Crystal, Symmetry, Functional, Result
triclinic C21H19N3O4, "P1, no. 1", r²SCAN+rVV10, conventional cell volume (Z = 1) 431.0 Å³
tetragonal LuPt2Ge2, "I4/mmm, no. 139", GGA-PBEsol, unit cell volume 179.1 Å³; number of atoms in the cell 10
rhombohedral AuSn2P, "R-3m, no. 166", r²SCAN, "unit cell volume (hexagonal axes, 12 atoms) 265.8 Å³; volume per atom 22.15 Å³"
monoclinic La2AsSe, "C2/c, no. 15", PET-OMAD-S (machine-learned potential), conventional cell volume (Z = 8) 903.3 Å³
monoclinic Ho2Te4O11, "C2/c, no. 15", r²SCAN, cell volume V (Z = 4) 976.5 Å³; volume per atom 14.36 Å³
zinc blende SiGe, -, WC, unit cell volume 173.8 Å³; number of formula units Z 4
cubic Tl4Al3Ge3O12F, "P-43n, no. 218", r²SCAN, volume of the unit cell 838.1 Å³; number of atoms in the cell 46
tetragonal SrLaScO4, "I4mm, no. 107", GGA-PBE, conventional cell volume (Z = 2) 208.7 Å³
rhombohedral Nb2Cr2C3, "R-3m, no. 166", r²SCAN, "unit-cell volume (hexagonal axes, 21 atoms) 236.7 Å³; volume per atom 11.27 Å³"
NiCu2Al, F-43m, EAM (force field), cell volume 208.0 Å³; number of atoms in the cell 16
tetragonal Al3PAs2, "I-4m2, no. 119", HSE, cell volume V 264.3 Å³; number of atoms in the cell 12; volume per atom 22.02 Å³
monoclinic BaAgNiAl5, "C2/m, no. 12", PET-MAD-S 1.6 (machine-learned potential), unit-cell volume (Z = 4) 624.2 Å³